Simulation summary

1. SnAg2Sr3 [Cmmm]: r2SCAN spectral reflectance R(λ) at 450 nm 43 %, spectral reflectance R(λ) at 550 nm 50 %, spectral reflectance R(λ) at 633 nm 53 %, spectral reflectance R(λ) at 650 nm 55 %
2. In3ZnAu2Ca2 [Cm]: r2SCAN spectral reflectance R(λ) at 450 nm 61 %, spectral reflectance R(λ) at 550 nm 56 %, spectral reflectance R(λ) at 633 nm 56 %, spectral reflectance R(λ) at 650 nm 56 %
3. BiPt2La2 [P4/mbm]: r²SCAN+rVV10 spectral reflectance R(λ) at 450 nm 49 %, spectral reflectance R(λ) at 550 nm 45 %, spectral reflectance R(λ) at 633 nm 49 %, spectral reflectance R(λ) at 650 nm 51 %
4. AlIrNiY2 [Imm2]: r2SCAN spectral reflectance R(λ) at 450 nm 49 %, spectral reflectance R(λ) at 550 nm 49 %, spectral reflectance R(λ) at 633 nm 53 %, spectral reflectance R(λ) at 650 nm 54 %
5. GaNi4La2Si [P-3m1]: r2SCAN spectral reflectance R(λ) at 450 nm 48 %, spectral reflectance R(λ) at 550 nm 52 %, spectral reflectance R(λ) at 633 nm 55 %, spectral reflectance R(λ) at 650 nm 56 %
6. Cu6RhNi [P4/mmm]: r2SCAN spectral reflectance R(λ) at 450 nm 60 %, spectral reflectance R(λ) at 550 nm 58 %, spectral reflectance R(λ) at 633 nm 60 %, spectral reflectance R(λ) at 650 nm 61 %
7. rock-salt TiN [Fm-3m]: r2SCAN spectral reflectance R(λ) at 450 nm 18 %, spectral reflectance R(λ) at 550 nm 73 %, spectral reflectance R(λ) at 633 nm 86 %, spectral reflectance R(λ) at 650 nm 88 %
8. Nb2Co3Ge [P63/mmc]: r2SCAN spectral reflectance R(λ) at 450 nm 53 %, spectral reflectance R(λ) at 550 nm 56 %, spectral reflectance R(λ) at 633 nm 58 %, spectral reflectance R(λ) at 650 nm 58 %
9. Ti2Au8Zn [C2/m]: r2SCAN spectral reflectance R(λ) at 450 nm 54 %, spectral reflectance R(λ) at 550 nm 50 %, spectral reflectance R(λ) at 633 nm 51 %, spectral reflectance R(λ) at 650 nm 52 %
10. Sn2Ni2Sr [C2/m]: r2SCAN spectral reflectance R(λ) at 450 nm 37 %, spectral reflectance R(λ) at 550 nm 47 %, spectral reflectance R(λ) at 633 nm 53 %, spectral reflectance R(λ) at 650 nm 55 %
11. Ga4PtPdSc2 [Amm2]: r2SCAN spectral reflectance R(λ) at 450 nm 50 %, spectral reflectance R(λ) at 550 nm 51 %, spectral reflectance R(λ) at 633 nm 53 %, spectral reflectance R(λ) at 650 nm 53 %
12. GaPdCoSc [F-43m]: r2SCAN spectral reflectance R(λ) at 450 nm 40 %, spectral reflectance R(λ) at 550 nm 52 %, spectral reflectance R(λ) at 633 nm 49 %, spectral reflectance R(λ) at 650 nm 51 %
13. BiSn2Ca [P4/mmm]: r²SCAN+rVV10 spectral reflectance R(λ) at 450 nm 73 %, spectral reflectance R(λ) at 550 nm 79 %, spectral reflectance R(λ) at 633 nm 80 %, spectral reflectance R(λ) at 650 nm 80 %
14. Zn2CuNi [P4/mmm]: r2SCAN spectral reflectance R(λ) at 450 nm 42 %, spectral reflectance R(λ) at 550 nm 57 %, spectral reflectance R(λ) at 633 nm 70 %, spectral reflectance R(λ) at 650 nm 71 %
15. InAu2Ni2 [Imma]: r2SCAN spectral reflectance R(λ) at 450 nm 51 %, spectral reflectance R(λ) at 550 nm 53 %, spectral reflectance R(λ) at 633 nm 56 %, spectral reflectance R(λ) at 650 nm 57 %
16. Cu2PtLa8 [C2/m]: r2SCAN spectral reflectance R(λ) at 450 nm 60 %, spectral reflectance R(λ) at 550 nm 68 %, spectral reflectance R(λ) at 633 nm 67 %, spectral reflectance R(λ) at 650 nm 67 %
17. Ni6MoNb [Pmm2]: r2SCAN spectral reflectance R(λ) at 450 nm 65 %, spectral reflectance R(λ) at 550 nm 61 %, spectral reflectance R(λ) at 633 nm 62 %, spectral reflectance R(λ) at 650 nm 61 %
18. Ir2CoV [P4/mmm]: r2SCAN spectral reflectance R(λ) at 450 nm 69 %, spectral reflectance R(λ) at 550 nm 68 %, spectral reflectance R(λ) at 633 nm 68 %, spectral reflectance R(λ) at 650 nm 68 %
19. In8Ga3Bi2 [C2/m]: r2SCAN spectral reflectance R(λ) at 450 nm 82 %, spectral reflectance R(λ) at 550 nm 82 %, spectral reflectance R(λ) at 633 nm 82 %, spectral reflectance R(λ) at 650 nm 82 %
20. Sn2Cu2Y [P2_1/m]: r2SCAN spectral reflectance R(λ) at 450 nm 54 %, spectral reflectance R(λ) at 550 nm 56 %, spectral reflectance R(λ) at 633 nm 56 %, spectral reflectance R(λ) at 650 nm 56 %
21. Ti2SiSb3 [P-4m2]: r2SCAN spectral reflectance R(λ) at 450 nm 55 %, spectral reflectance R(λ) at 550 nm 57 %, spectral reflectance R(λ) at 633 nm 59 %, spectral reflectance R(λ) at 650 nm 58 %
22. CuNiBa2P2 [P-6m2]: r2SCAN spectral reflectance R(λ) at 450 nm 25 %, spectral reflectance R(λ) at 550 nm 33 %, spectral reflectance R(λ) at 633 nm 35 %, spectral reflectance R(λ) at 650 nm 35 %
23. Rh2MgP [Pnma]: r2SCAN spectral reflectance R(λ) at 450 nm 39 %, spectral reflectance R(λ) at 550 nm 46 %, spectral reflectance R(λ) at 633 nm 50 %, spectral reflectance R(λ) at 650 nm 51 %
24. Au5Ca6P [Cmmm]: r2SCAN spectral reflectance R(λ) at 450 nm 51 %, spectral reflectance R(λ) at 550 nm 53 %, spectral reflectance R(λ) at 633 nm 62 %, spectral reflectance R(λ) at 650 nm 63 %
25. NiHf2 [C2/m]: r2SCAN spectral reflectance R(λ) at 450 nm 53 %, spectral reflectance R(λ) at 550 nm 55 %, spectral reflectance R(λ) at 633 nm 58 %, spectral reflectance R(λ) at 650 nm 58 %
26. ZrScN [P3m1]: r2SCAN spectral reflectance R(λ) at 450 nm 37 %, spectral reflectance R(λ) at 550 nm 44 %, spectral reflectance R(λ) at 633 nm 46 %, spectral reflectance R(λ) at 650 nm 46 %
27. GaRh4Y4 [C2/m]: r2SCAN spectral reflectance R(λ) at 450 nm 51 %, spectral reflectance R(λ) at 550 nm 51 %, spectral reflectance R(λ) at 633 nm 53 %, spectral reflectance R(λ) at 650 nm 54 %
28. Zn3Cu2NiSc3 [P-62m]: r2SCAN spectral reflectance R(λ) at 450 nm 51 %, spectral reflectance R(λ) at 550 nm 61 %, spectral reflectance R(λ) at 633 nm 54 %, spectral reflectance R(λ) at 650 nm 53 %
29. Al8Sc3Y [R3m]: r2SCAN spectral reflectance R(λ) at 450 nm 55 %, spectral reflectance R(λ) at 550 nm 64 %, spectral reflectance R(λ) at 633 nm 64 %, spectral reflectance R(λ) at 650 nm 62 %
30. InZnTiZr [P4mm]: r2SCAN spectral reflectance R(λ) at 450 nm 44 %, spectral reflectance R(λ) at 550 nm 48 %, spectral reflectance R(λ) at 633 nm 50 %, spectral reflectance R(λ) at 650 nm 51 %
31. NbRuB [Pmma]: r2SCAN spectral reflectance R(λ) at 450 nm 58 %, spectral reflectance R(λ) at 550 nm 57 %, spectral reflectance R(λ) at 633 nm 58 %, spectral reflectance R(λ) at 650 nm 58 %
32. Sn4IrRhMg2 [Amm2]: r2SCAN spectral reflectance R(λ) at 450 nm 48 %, spectral reflectance R(λ) at 550 nm 51 %, spectral reflectance R(λ) at 633 nm 55 %, spectral reflectance R(λ) at 650 nm 55 %